Within r2SCAN, tetragonal Co2ZnGa2 (P4/mbm) is found to have a Co 3d PDOS at E_F (states/eV/Co atom) of 0.40, a Zn 3d PDOS at E_F (states/eV/Zn atom) of 0.005, a Ga 4s PDOS at E_F (states/eV/Ga atom) of 0.021 and a Ga 4p PDOS at E_F (states/eV/Ga atom) of 0.14. Within r2SCAN, monoclinic Zr2PtGa (P2_1/m) is found to have a Zr 4d PDOS at E_F (states/eV/Zr atom) of 1.25, a Pt 5d PDOS at E_F (states/eV/Pt atom) of 0.26, a Ga 4s PDOS at E_F (states/eV/Ga atom) of 0.024 and a Ga 4p PDOS at E_F (states/eV/Ga atom) of 0.29. YPd (Pnma) was studied in r2SCAN, where its Y 4d PDOS at E_F (states/eV/Y atom) equals 0.87 and its Pd 4d PDOS at E_F (states/eV/Pd atom) equals 0.10. cubic Nb6MnSn (Pm-3) was studied in r2SCAN, where its Nb 4d PDOS at E_F (states/eV/Nb atom) equals 0.99, its Mn 3d PDOS at E_F (states/eV/Mn atom) equals 0.50, its Sn 5s PDOS at E_F (states/eV/Sn atom) equals 0.023 and its Sn 5p PDOS at E_F (states/eV/Sn atom) equals 0.14.